{"formula": "ordered CsTe0.5Se1.5", "sg": "#198", "xc": "r²SCAN+rVV10", "volume of the unit cell (24 atoms) [Å³]": 850.3}
{"formula": "W2Pt3", "sg": "#139", "xc": "LDA", "unit cell volume [Å³]": 148.8, "number of atoms in the cell": 10}
{"formula": "Zn2SnO4", "sg": "#122", "xc": "PBEsol", "cell volume [Å³]": 349.6, "number of formula units Z": 4}
{"formula": "LaAuZn2Ga", "sg": "#22", "xc": "r2SCAN", "unit-cell volume [Å³]": 402.9, "number of atoms in the cell": 20}